Computed values

[DFT (PBEsol)] SmYCo (space group No. 71) (remark: doubtful): unit-cell volume = 292.9 Å³, number of atoms in the cell = 12, volume per atom = 24.41 Å³
[GFN1-xTB (tight binding)] SiSn (space group Cm): unit cell volume = 321.2 Å³, number of formula units Z = 6
[PET-MAD-S 1.6 (machine-learned potential)] FrAu₃S₂ (space group No. 164): volume of the unit cell (Z = 1) = 185.7 Å³
[r2SCAN meta-GGA] Co₃Ga (space group No. 139): unit-cell volume (Z = 2) = 92.53 Å³
[DFT (PBEsol)] Ba₂AgAs (space group No. 166): unit-cell volume (hexagonal axes, Z = 3) = 454.7 Å³
[DFT (PBE)] LaSbFe₂O₆ (space group No. 146): unit cell volume (hexagonal axes) = 361.0 Å³, number of atoms in the cell = 30
[r2SCAN+rVV10] In2AlSb3 (space group P3m1): unit cell volume (Z = 1) = 197.1 Å³
[r2SCAN meta-GGA] Zr₂Cr₂WRe (space group No. 12): volume of the unit cell = 197.8 Å³, number of formula units Z = 2
[DFT (PBE)] cubic SrTiO3 (space group Pm-3m): conventional cell volume (5 atoms) = 61.22 Å³, volume per atom = 12.24 Å³
[DFT (PBEsol)] AgPd₃Au₂Sn₈ (space group No. 6): cell volume (14 atoms) = 308.2 Å³
[r2SCAN meta-GGA] LiEuTiO₄ (space group No. 57): volume of the conventional unit cell = 327.0 Å³, number of formula units Z = 4, volume per atom = 11.68 Å³
[SevenNet-l3i5 (machine-learned potential)] HfAu₂ (space group No. 139): volume of the conventional unit cell = 112.9 Å³, number of atoms in the cell = 6